Computed values

ZnSn$_2$F$_6$ (P2$_1$/c, no. 14) by r²SCAN shifted to the HSE06 gap → refractive index at long wavelengths 1.64, electronic permittivity 2.68, refractive index at 589 nm 1.67, birefringence at long wavelengths 0.020, birefringence at 589 nm 0.024, Abbe number 28
Na$_2$BeTe$_2$ (Ibam, no. 72) by r²SCAN+rVV10 shifted to the HSE06 gap → refractive index at long wavelengths 2.34, electronic permittivity 5.47, refractive index at 589 nm 2.49, birefringence at long wavelengths 0.109, birefringence at 589 nm 0.131, Abbe number 12
C$_9$H$_6$FeO$_8$ (P$\bar{1}$, no. 2) by r²SCAN+rVV10 shifted to the HSE06 gap → refractive index at long wavelengths 1.74, electronic permittivity 3.03, refractive index at 589 nm 1.78, birefringence at long wavelengths 0.114, birefringence at 589 nm 0.126, Abbe number 26
Y$_2$MnSnO$_6$ (R3, no. 146) by r²SCAN+U shifted to the HSE06 gap → refractive index at long wavelengths 1.95, electronic permittivity 3.82, refractive index at 589 nm 1.99, birefringence at long wavelengths 0.040, birefringence at 589 nm 0.042, Abbe number 35
CaAuScTe3 (P21/m) by r²SCAN+rVV10 shifted to the HSE06 gap → refractive index at long wavelengths 3.40, electronic permittivity 11.5, refractive index at 589 nm 4.03, birefringence at long wavelengths 0.335, birefringence at 589 nm 0.266, onset of direct absorption at 1 per μm 0.63 eV
BaRhH3 (C2221) by r²SCAN shifted to the HSE06 gap → refractive index at long wavelengths 2.70, electronic permittivity 7.29, refractive index at 589 nm 2.95, birefringence at long wavelengths 0.647, birefringence at 589 nm 0.700, onset of direct absorption at 1 per μm 1.46 eV
Rb$_2$CaCu$_2$Cl$_6$ (C2/m, no. 12) by r²SCAN+rVV10 shifted to the HSE06 gap → refractive index at long wavelengths 1.70, electronic permittivity 2.90, refractive index at 589 nm 1.73, birefringence at long wavelengths 0.031, birefringence at 589 nm 0.030, Abbe number 34
orthorhombic CaTiO3 (Pnma) by r²SCAN shifted to the HSE06 gap → refractive index at long wavelengths 2.23, electronic permittivity 4.98, refractive index at 589 nm 2.32, birefringence at long wavelengths 0.004, birefringence at 589 nm 0.006, Abbe number 19 [experiment: refractive index 2.3 (perovskite, orthorhombic, single crystal, at 589 nm, mean of the principal indices), electronic permittivity 6.3 (perovskite), size of the birefringence 0.017 (perovskite, at 589 nm)]
RbGeON (Pca2$_1$, no. 29) by r²SCAN shifted to the HSE06 gap → refractive index at long wavelengths 1.84, electronic permittivity 3.39, refractive index at 589 nm 1.87, birefringence at long wavelengths 0.033, birefringence at 589 nm 0.037, Abbe number 38
KTlSiSeS$_2$ (C2/m, no. 12) by r²SCAN+rVV10 shifted to the HSE06 gap → refractive index at long wavelengths 2.30, electronic permittivity 5.30, refractive index at 589 nm 2.46, birefringence at long wavelengths 0.117, birefringence at 589 nm 0.154, Abbe number 10
C5H5NO2 (P212121) by r²SCAN+rVV10 shifted to the HSE06 gap → refractive index at long wavelengths 1.74, electronic permittivity 3.04, refractive index at 589 nm 1.79, birefringence at long wavelengths 0.243, birefringence at 589 nm 0.273, Abbe number 22
Na$_8$Bi$_2$Se (Immm, no. 71) by r²SCAN+rVV10 shifted to the HSE06 gap → refractive index at long wavelengths 2.94, electronic permittivity 8.63, refractive index at 589 nm 3.41, birefringence at long wavelengths 0.188, birefringence at 589 nm 0.283, onset of direct absorption at 1 per μm 0.64 eV
SrBiF$_5$ (C2/c, no. 15) by r²SCAN shifted to the HSE06 gap → refractive index at long wavelengths 1.69, electronic permittivity 2.86, refractive index at 589 nm 1.71, birefringence at long wavelengths 0.025, birefringence at 589 nm 0.025, Abbe number 47
Ba$_2$Bi$_2$O$_2$S$_3$ (C2/m, no. 12) by r²SCAN+rVV10 shifted to the HSE06 gap → refractive index at long wavelengths 2.68, electronic permittivity 7.19, refractive index at 589 nm 3.00, birefringence at long wavelengths 0.657, birefringence at 589 nm 0.967, onset of direct absorption at 1 per μm 2.37 eV
Mn$_2$FeTi$_3$(PO$_4$)$_6$ (R3, no. 146) by r²SCAN+U shifted to the HSE06 gap → refractive index at long wavelengths 1.91, electronic permittivity 3.63, refractive index at 589 nm 1.88, birefringence at long wavelengths 0.131, birefringence at 589 nm 0.033, onset of direct absorption at 1 per μm 1.10 eV
Tl2AcBiS4 (P2/m) by r²SCAN shifted to the HSE06 gap + spin-orbit coupling → refractive index at long wavelengths 3.14, electronic permittivity 9.84, refractive index at 589 nm 3.82, birefringence at long wavelengths 0.079, birefringence at 589 nm 0.150, onset of direct absorption at 1 per μm 1.21 eV
C$_{20}$H$_{15}$Br$_2$NO (P$\bar{1}$, no. 2) by r²SCAN+rVV10 shifted to the HSE06 gap → refractive index at long wavelengths 1.89, electronic permittivity 3.56, refractive index at 589 nm 1.99, birefringence at long wavelengths 0.293, birefringence at 589 nm 0.404, Abbe number 8.8
C$_9$H$_9$N$_3$O$_6$ (P$\bar{1}$, no. 2) by r²SCAN+rVV10 shifted to the HSE06 gap → refractive index at long wavelengths 1.77, electronic permittivity 3.13, refractive index at 589 nm 1.84, birefringence at long wavelengths 0.448, birefringence at 589 nm 0.552, Abbe number 13
Ba2ScMoO6 (I4/mmm) by r²SCAN+U shifted to the HSE06 gap → refractive index at long wavelengths 2.26, electronic permittivity 5.12, refractive index at 589 nm 2.38, birefringence at long wavelengths 0.048, birefringence at 589 nm 0.033, onset of direct absorption at 1 per μm 2.98 eV
HfTiF$_6$ (R$\bar{3}$m, no. 166) by r²SCAN+U shifted to the HSE06 gap → refractive index at long wavelengths 1.50, electronic permittivity 2.24, refractive index at 589 nm 1.55, Abbe number 7.2, onset of direct absorption at 1 per μm 2.85 eV, calculated onset above band gap 0.26 eV
CuCd$_2$GaS$_4$ (Cm, no. 8) by r²SCAN shifted to the HSE06 gap → refractive index at long wavelengths 2.51, electronic permittivity 6.28, refractive index at 589 nm 2.54, birefringence at long wavelengths 0.045, birefringence at 589 nm 0.280, onset of direct absorption at 1 per μm 1.17 eV
NdGdCu$_2$O$_2$S$_2$ (P4mm, no. 99) by r²SCAN shifted to the HSE06 gap → refractive index at long wavelengths 2.51, electronic permittivity 6.28, refractive index at 589 nm 2.65, birefringence at long wavelengths 0.107, birefringence at 589 nm 0.143, Abbe number 13
B$_4$O$_5$F$_2$ (C2/m, no. 12) by r²SCAN+rVV10 shifted to the HSE06 gap → refractive index at long wavelengths 1.49, electronic permittivity 2.21, refractive index at 589 nm 1.50, birefringence at long wavelengths 0.149, birefringence at 589 nm 0.155, Abbe number 81
SrAg$_2$SnSeS$_3$ (P1, no. 1) by r²SCAN+rVV10 shifted to the HSE06 gap → refractive index at long wavelengths 2.56, electronic permittivity 6.55, refractive index at 589 nm 2.83, birefringence at long wavelengths 0.224, birefringence at 589 nm 0.359, onset of direct absorption at 1 per μm 2.25 eV